Calculations on I41md NbP(001) on Pnma Ru4Si3(001) with r2SCAN+rVV10 yield a shortest distance across of 2.42 Å.
Calculations on a (010)-oriented surface of monoclinic TiGeSi [#15] (outermost layer Ge, subsurface Ti) with r²SCAN yield a work function of 4.61 eV.
Calculations on CsRbBr4 [C2/m] with HSE06 yield a calculated band gap of 3.09 eV.
Calculations on trigonal AcGeBO5 [#152] with r²SCAN yield a field gradient Vzz (B) of 0.39 ×10²¹ V/m², a field gradient's asymmetry (B) of 0.78, a quadrupole coupling size (B) of 0.385 MHz and a highest NQR line (B) of 0.211 MHz.
Calculations on rhombohedral Sn2Ag2Mg2Y [#166] with r²SCAN yield a mean Bader basin volume (Y) of 18.1 Å³, a mean Bader basin volume (Mg) of 6.6 Å³, a mean Bader basin volume (Ag) of 26.7 Å³ and a mean Bader basin volume (Sn) of 34.6 Å³.
With r²SCAN, we obtain for a (101)-oriented surface of orthorhombic ErSeO3Cl [#62] (outermost layer O (out of SeO), subsurface Se (out of SeO) and Cl) (remark: 4f levels left out) a filled surface states above valence top of 0.76 eV and a tensile surface stress averaged over directions of 0.8 N/m.
With r2SCAN+rVV10, we obtain for tetragonal ZrTl2Br5F [#107] a field gradient Vzz (Tl) of 3.26 ×10²¹ V/m², a field gradient's asymmetry (Tl) of 0.04, a field gradient Vzz (Zr) of -11.8 ×10²¹ V/m², a field gradient's asymmetry (Zr) of 0.00, a quadrupole coupling size (Zr) of 50.3 MHz and a highest NQR line (Zr) of 15.1 MHz.
With r²SCAN, we obtain for cubic AlIrNiSc [#216] a states at Fermi level with spin-orbit coupling of 0.60 per eV per atom and a cohesive energy with spin-orbit coupling of 5.47 eV/atom.
With HSE06, we obtain for monoclinic Al2EuCl8 [#13] an electronic permittivity of 2.66, a refractive index of 1.63, a birefringence of 0.065, a reflectance below the gap of 0.057 and an electronic polarisability of 25.1 Å³ per formula unit.
Calculations on orthorhombic CoCs2O3 [#63] with r2SCAN+U yield a largest atomic moment of 2.84 μB, a magnetisation of 0.00 T and a lead of parallel spins over the best other order of -296 meV per magnetic atom.
With r²SCAN, we obtain for hexagonal Sn3Ca5 [#193] a calculated band gap of 0.00 eV.
Calculations on rhombohedral SnMnTl2F6 [#148] with r2SCAN+U yield a mean electron effective mass of 0.95 m_e.
Calculations on the O vacancy (V_O) in monoclinic Zr3Ca2O8 [#12] (site 4i at 0.4 0 0.57) with r2SCAN with HSE06 band edges (remark: further charges may be stable) yield a zero phonon line (hole capture at charge +1) of 3.48 eV, a relaxation energy (hole capture at charge +1) of 1.19 eV, a mean phonon energy (hole capture at charge +1) of 51 meV, a lower bound on the Huang Rhys factor (hole capture at charge +1) of 23.4, a classical barrier to nonradiative capture (hole capture at charge +1) of 1.12 eV and an emission peak if radiative (hole capture at charge +1) of 2.30 eV.
With r2SCAN+rVV10, we obtain for tetragonal C24H20AlCl4P [#82] an electron mass (along c) of 2.6 m_e.
With mBEEF, we obtain for a (001)-oriented surface of orthorhombic GaPd5Pt6 [#71] (17.5 Å film) a work function of 5.34 eV.
With r2SCAN+rVV10, we obtain for amorphous La38Ti33Zr29 oxide (remark: a learned potential made the glass) a harmonic heat capacity (100 K) of 0.188 J/(g K), a harmonic heat capacity (150 K) of 0.281 J/(g K), a harmonic heat capacity (200 K) of 0.351 J/(g K), a harmonic heat capacity (250 K) of 0.402 J/(g K), a harmonic heat capacity (300 K) of 0.438 J/(g K) and a harmonic heat capacity (400 K) of 0.484 J/(g K).
Calculations on hexagonal lanthanum monoantimonide [#194] with rSCAN (remark: doubtful: it includes the strain energy of another functional's geometry) yield an energy relative to the Pm-3m structure of -70.89 meV/atom.
Calculations on ScNiPd [C2/m] with r²SCAN yield a shear modulus of 42.1 GPa, a Young's modulus of 115 GPa, a Poisson ratio of 0.37, a density of 7.78 g/cm³, a hydrostatic bulk modulus of 142 GPa and a universal anisotropy index of 3.4.
Calculations on monoclinic Os3URb2O12 [#5] with r²SCAN yield a states at Fermi level with spin-orbit coupling of 0.30 per eV per atom.
Calculations on a (11-20)-oriented surface of hexagonal AgBa2LiP2 [#187] (6.7 Å film) with r2SCAN+D3(BJ)-ATM+SOC yield a calculated band gap of 0.86 eV.
With r²SCAN, we obtain for Sc2Fe3Ga [R-3m] a shear modulus of 70.6 GPa, a Young's modulus of 174 GPa, a Poisson ratio of 0.23, a density of 5.96 g/cm³, a hydrostatic bulk modulus of 108 GPa and a universal anisotropy index of 0.12.
With r2SCAN+rVV10 shifted to the HSE06 gap, we obtain for monoclinic Y2HoCs3Se6 [#12] a refractive index at 589 nm (perpendicular to the ab plane) of 2.35, a refractive index at 589 nm (along a) of 2.44 and a refractive index at 589 nm (along b) of 2.44.
With HSE06, we obtain for monoclinic calcium diamide [#14] a calculated band gap of 4.19 eV.
With PET-OMat-S (machine-learned potential), we obtain for tetragonal Al2CuTi [#99] a bulk modulus of 111 GPa.